Formula  Space group  Theory  Volume of the conventional unit cell (12 atoms) [Å³]
FeNiSn  Cmcm  DFT (r2SCAN)  173.8